First-principles data

When the (10-11) face of Rb3W2Cl9 (rubidium tungsten chloride) [P6_3/mmc, No. 194] (terminated by Cl over Rb) is calculated with r2SCAN+U+rVV10, the energy of occupied surface states above the valence band maximum is 0.32 eV, the depth of empty surface states below the conduction band minimum is 0.24 eV and the directionally averaged tensile surface stress is -0.1 N/m.

We ran r2SCAN meta-GGA on the (010) face of Y2Mo4O15 (yttrium molybdenum oxide) [P2_1/c, No. 14] (terminated by O over O, O, Mo, O and O) and found that its energy of occupied surface states above the valence band maximum is 0.24 eV and its directionally averaged tensile surface stress is 0.1 N/m.

When scheelite GeHfO4 (001) (terminated by 2 O over HfGe) is calculated with r2SCAN meta-GGA, the energy of occupied surface states above the valence band maximum is 0.17 eV, the depth of empty surface states below the conduction band minimum is 0.27 eV and the directionally averaged tensile surface stress is 3.7 N/m.

When Mn3O12P3Sr (011) [Imma, No. 74] (terminated by half a plane of MnO4 over 2 Mn) is calculated with r2SCAN+U, the energy of occupied surface states above the valence band maximum is 0.18 eV, the depth of empty surface states below the conduction band minimum is 0.15 eV and the directionally averaged tensile surface stress is -0.2 N/m.

When the (100) face of Mg2CdS3 (magnesium cadmium sulfide) [Fdd2, No. 43] (terminated by Mg2CdS3 over Mg2CdS3) is calculated with r2SCAN meta-GGA, the energy of occupied surface states above the valence band maximum is 0.13 eV and the directionally averaged tensile surface stress is 0.0 N/m.

When AuLaSSrTe2 (011) [Cmcm, No. 63] (terminated by Au (out of AuTe) over Te (out of AuTe) and S) is calculated with r2SCAN+rVV10, the energy of occupied surface states above the valence band maximum is 0.41 eV and the directionally averaged tensile surface stress is 0.7 N/m.

We ran r2SCAN meta-GGA on BaC2N4Zn (100) [Pbca, No. 61] (terminated by Zn over N) and found that its energy of occupied surface states above the valence band maximum is 0.16 eV, its depth of empty surface states below the conduction band minimum is 0.13 eV and its directionally averaged tensile surface stress is -0.3 N/m.

When the (11-23) surface of Ba2Zr7O16 [R-3] (ending in 2 O over 3 O) is calculated with r2SCAN meta-GGA, the energy of occupied surface states above the valence band maximum is 0.24 eV and the directionally averaged tensile surface stress is 2.6 N/m.

We ran r2SCAN meta-GGA on 8H-SZn (21-30) (terminated by half a plane of Zn2S2 over Zn3S3) and found that its energy of occupied surface states above the valence band maximum is 0.97 eV and its directionally averaged tensile surface stress is 0.0 N/m.

When the (14-50) surface of Y3ScO6 [R-3] (ending in O over Y3O5) is calculated with r2SCAN meta-GGA, the energy of occupied surface states above the valence band maximum is 0.88 eV, the depth of empty surface states below the conduction band minimum is 1.31 eV and the directionally averaged tensile surface stress is 0.6 N/m.

When the (10-14) surface of dolomite-type SrSn(BO3)2 [R-3] (ending in O over O and B) is calculated with r2SCAN meta-GGA, the energy of occupied surface states above the valence band maximum is 0.68 eV, the depth of empty surface states below the conduction band minimum is 0.46 eV and the directionally averaged tensile surface stress is 1.6 N/m.

When the (101) surface of Lu2MoO6 [I-42m] (ending in LuO over O) is calculated with r2SCAN meta-GGA, the energy of occupied surface states above the valence band maximum is 0.38 eV and the directionally averaged tensile surface stress is 1.2 N/m.

When Ba3Cu2Er2O10Pt (100) [C2/m, No. 12] (terminated by ErO2 over O) is calculated with r2SCAN meta-GGA (remark: 4f levels left out), the energy of occupied surface states above the valence band maximum is 0.49 eV and the directionally averaged tensile surface stress is -0.2 N/m.

We ran r2SCAN meta-GGA on the (001) face of CaAl2O4 (calcium aluminum oxide) [P2_1/c, No. 14] (terminated by O over 2 O) and found that its energy of occupied surface states above the valence band maximum is 1.16 eV, its depth of empty surface states below the conduction band minimum is 0.57 eV and its directionally averaged tensile surface stress is -2.3 N/m.

We ran r2SCAN meta-GGA on BaClO3V (101) [Pnma, No. 62] (terminated by Cl over Ba) and found that its energy of occupied surface states above the valence band maximum is 0.66 eV and its directionally averaged tensile surface stress is 0.5 N/m.

When the (0001) face of ZnIrF6 (zinc iridium fluoride) [R-3, No. 148] (terminated by half a plane of Zn over 3 F) is calculated with r2SCAN meta-GGA, the energy of occupied surface states above the valence band maximum is 0.19 eV and the directionally averaged tensile surface stress is -1.2 N/m.

We ran r2SCAN meta-GGA on O11P4Sn (110) [Cmce, No. 64] (terminated by O (out of PO2) over PO (out of PO2) and PO2) and found that its energy of occupied surface states above the valence band maximum is 0.11 eV, its depth of empty surface states below the conduction band minimum is 1.34 eV and its directionally averaged tensile surface stress is 0.2 N/m.

We ran r2SCAN+rVV10 on monoclinic Cl3CsSn (011) [P2_1/c, No. 14] (terminated by Cl over Cl and 2 Cs) and found that its energy of occupied surface states above the valence band maximum is 0.67 eV and its directionally averaged tensile surface stress is 0.0 N/m.

When the (001) face of CaGa2O4 (calcium gallium oxide) [P2_1/c, No. 14] (terminated by 2 O over O, O, Ga, Ga, CaGa and Ga) is calculated with r2SCAN meta-GGA, the energy of occupied surface states above the valence band maximum is 1.08 eV, the depth of empty surface states below the conduction band minimum is 0.12 eV and the directionally averaged tensile surface stress is -1.1 N/m.

When the (-112) face of Gd3NbO7 (gadolinium niobium oxide) [P-1, No. 2] (terminated by O over O and O) is calculated with r2SCAN meta-GGA, the energy of occupied surface states above the valence band maximum is 0.18 eV and the directionally averaged tensile surface stress is 2.6 N/m.

We ran r2SCAN+rVV10 on the (001) face of BaAg2Te2 (barium silver telluride) [Pnma, No. 62] (terminated by Te over Ag) and found that its energy of occupied surface states above the valence band maximum is 0.52 eV and its directionally averaged tensile surface stress is -0.1 N/m.

When orthorhombic CaO3Zr (001) (terminated by 2 O over O) is calculated with r2SCAN meta-GGA, the energy of occupied surface states above the valence band maximum is 0.21 eV and the directionally averaged tensile surface stress is 2.6 N/m.

We ran r2SCAN+rVV10 on the (100) surface of Cs6GaSb3 [P21/m] (ending in Cs over Cs and Cs) and found that its energy of occupied surface states above the valence band maximum is 0.14 eV, its depth of empty surface states below the conduction band minimum is 0.41 eV and its directionally averaged tensile surface stress is 0.4 N/m.

When the (110) face of SrCu2O4 (strontium copper oxide) [I4_1/a, No. 88] (terminated by half a plane of Sr over O) is calculated with r2SCAN meta-GGA, the energy of occupied surface states above the valence band maximum is 0.41 eV, the depth of empty surface states below the conduction band minimum is 0.30 eV and the directionally averaged tensile surface stress is 1.2 N/m.

We ran r2SCAN+rVV10 on the (010) face of SnS (tin sulfide) [P2_12_12_1, No. 19] (terminated by half a plane of Sn over Sn) and found that its energy of occupied surface states above the valence band maximum is 0.16 eV, its depth of empty surface states below the conduction band minimum is 0.11 eV and its directionally averaged tensile surface stress is 0.0 N/m.

When orthorhombic perovskite HfO3Sr (100) [Pnma, No. 62] (terminated by 2 O over SrO) is calculated with r2SCAN meta-GGA, the energy of occupied surface states above the valence band maximum is 0.50 eV and the directionally averaged tensile surface stress is 1.0 N/m.

When the (10-10) face of KScMo2O8 (potassium scandium molybdenum oxide) [P-3m1, No. 164] (terminated by O (out of MoO2) over MoO (out of MoO2) and 2 O) is calculated with r2SCAN meta-GGA, the energy of occupied surface states above the valence band maximum is 0.98 eV and the directionally averaged tensile surface stress is 0.2 N/m.